Calculations on vacancy-ordered double perovskite Rb2SeBr6 with HSE06 yield a volume per atom of 34 Å³/atom.
With r2SCAN, we obtain for TiW in Fd-3m a mean force-constant self-term for Ti of 133 N/m and a mean force-constant self-term for W of 184 N/m.
With r2SCAN, we obtain for Sr2Ni5Ge4 in C2/m a spectral reflectance R(λ) at 450 nm of 37 %, a spectral reflectance R(λ) at 550 nm of 50 %, a spectral reflectance R(λ) at 633 nm of 53 % and a spectral reflectance R(λ) at 650 nm of 54 %.
Calculations on Au1 Ga1 Ni1 in Cmcm, No. 63 with r2SCAN (remark: metallic, and in good metals electrons carry most of the heat) yield a ratio of bulk to shear moduli (K/G) of 3.29, a longitudinal sound velocity vL of 3.95 km s⁻¹, a S-wave velocity VS of 1.84 km s⁻¹, a vm of 2.07 km s⁻¹, a Debye temperature θD of 252 K and a κL,min of 0.71 W/m·K.